Simulation summary

We ran TASK on triclinic Al₅GaP₅As [P1, No. 1] and found that its theoretical bandgap is 2.4 eV.

When rhombohedral AgCN [R3m, No. 160] is calculated with r2SCAN+D3(BJ), the directional harmonic mean hole mass ⟨1/mh*⟩⁻¹ is 1.363 m0, the single-crystal elastic constant C11 is 21.15 GPa, the single-crystal elastic constant C12 is 9.29 GPa, the single-crystal elastic constant C13 is 18.56 GPa and the single-crystal elastic constant C33 is 428.1 GPa.